Computed values

With r²SCAN with HSE06 band edges, we obtain for a Zn-site vacancy (V_Zn) in Al1 N1 O2 Zn2 in Cmc21 a charge-state transition level (−/2−) referenced to the VBM of 2.69 eV and a charge-state transition level (−/2−) under the CBM of 0.62 eV.